AgCoNi₄Sn₂ in R3m
functional: DFT-PBEsol
cell volume (hexagonal axes, 24 atoms): 322.0 Å³

CdSc₂Zr₂ in I4/mmm
functional: DFT-PBEsol
cell volume (10 atoms): 219.0 Å³

CsHgCl3 in P4/mmm
functional: r²SCAN+rVV10
cell volume (Z = 1): 148.0 Å³

Tl in P6₃/mmc
functional: rev-vdW-DF2
cell volume (2 atoms): 60.12 Å³
volume per atom: 30.06 Å³

Au₂In in P6₃/mmc
functional: DFT-PBEsol
cell volume: 111.2 Å³
number of atoms in the cell: 6
volume per atom: 18.54 Å³

GeTa in P6̄m2
functional: DFT-r2SCAN
cell volume: 33.61 Å³
number of formula units Z: 1

Ge₆MoVW in Fmm2
functional: DFT-r2SCAN
cell volume (Z = 4): 535.6 Å³

half-Heusler BiPdSc
functional: MS-B86bl
cell volume (12 atoms): 272.5 Å³